Calculated properties

MgHgTe$_2$ (I$\bar{4}$2d, No. 122)
functional: HSE06 hybrid DFT
elastic modulus C$_{13}$: 32.88 GPa
elastic modulus C$_{33}$: 51.13 GPa
elastic modulus C$_{44}$: 20.02 GPa
VRH Poisson's ratio: 0.335
aggregate compressional wave velocity V$_P$: 3.159 km s⁻¹
isotropic aggregate V$_S$: 1.573 km s⁻¹